Computed values

Within r²SCAN+rVV10, B₂O₃-I (remark: without LO-TO splitting) is found to have an ω_max(Γ) of 1471 1/cm.